Simulation summary

Hf0.375Zr0.625SiO4 (space group I41/amd), disordered solid solution by r2SCAN meta-GGA → E_f -3.43 eV/atom
K2NiF4-type Ca2GeO4 by DFT-LDA → E_f -2.84 eV/atom
Bi2HfS5 (space group Pnma) by r²SCAN+rVV10 → E_f -0.93 eV/atom
Ti4GaSnC2 (space group P-6m2) by r2SCAN meta-GGA → E_f -0.82 eV/atom
W3V (space group Cmcm) by HSE06 hybrid DFT (remark: doubtful: it includes the strain energy of another functional's geometry) → E_f -0.08 eV/atom
CsCuNpS3 (space group Cmcm) by r²SCAN+rVV10 → E_f -1.55 eV/atom
Zr2TiNi3PdAs4 (space group Pm) by r2SCAN meta-GGA → E_f -0.81 eV/atom
AgSn2P3 (space group Cc) by r2SCAN meta-GGA (remark: doubtful: it includes the strain energy of another functional's geometry) → E_f -0.01 eV/atom
CsAcMnSe3 (space group Cmcm) by r²SCAN+rVV10 → E_f -1.70 eV/atom
RuIrP (space group F-43m) by r2SCAN meta-GGA → E_f -0.43 eV/atom
Ti4Ni3 (space group R-3) by r2SCAN meta-GGA → E_f -0.27 eV/atom
LaRhAsO (space group P4/nmm) by HSE06 hybrid DFT (remark: doubtful: it includes the strain energy of another functional's geometry) → E_f -2.14 eV/atom
ordered Rb0.25K1.75O (space group Imm2) by DFT (PBEsol) → E_f -1.02 eV/atom
NbAg2 (space group P6/mmm) by DFT (PBEsol) → E_f 0.18 eV/atom
Tl5SbO5 (space group Cmc21) by r2SCAN meta-GGA → E_f -1.04 eV/atom
HgScAu (space group Cmcm) by r2SCAN meta-GGA → E_f -0.62 eV/atom